First-principles data

Compound, Theory, Remark, High-frequency relative permittivity ε∞ of the film normal to the interface
Pmc21 AlGaN2(010) on Fm-3m TiC(100), r2SCAN+rVV10, this method missed its lab check, 4.75